{"compound": "Ba3Pd4Tl4", "space_group": "Immm", "method": "r²SCAN", "atomic volume [Å3/atom]": 26.7}
{"compound": "Cd5ZnSTe5", "space_group": "Pmm2", "method": "HSE06", "atomic volume [Å3/atom]": 32.4}
{"compound": "HgZnSTe", "space_group": "I2_12_12_1", "system": "uniaxial strain ∥ [001]: +1.5%", "method": "PET-MAD-S 1.6+D3(BJ) (machine-learned potential)", "atomic volume [Å3/atom]": 26.5}
{"compound": "Zr2AlN", "space_group": "R3m", "method": "vdW-DF2", "atomic volume [Å3/atom]": 17.5}